First-principles data

r2SCAN+rVV10 predicts that RbDy2CuS4 in Cmcm (remark: 4f moments left out) has a net magnetic moment of 0.00 μB per formula unit.
DFT-LDA predicts that ZrTiCl6 in P-31m (remark: another spin order may be lower) has a net magnetic moment of 0.56 μB per formula unit.
MS1 predicts that ErVO4 in I41/a (remark: other calculations of this phase find no net moment) has a net magnetic moment of 3.0 μB per formula unit.
r2SCAN meta-GGA predicts that FeCoPtNi in Pmmm has a net magnetic moment of 5.99 μB per formula unit.
r2SCAN meta-GGA predicts that spinel ZnSc2O4 has a net magnetic moment of 0.00 μB per formula unit.
TM gives Ti2NbSn in P42/mmc a net magnetic moment of 0.75 μB per formula unit.
GGA-PBEsol gives TiTaZn2 in P4/mmm a net magnetic moment of 0.11 μB per formula unit.
BLYP predicts that orthorhombic heptachromium tricarbide has a net magnetic moment of 0.00 μB per formula unit.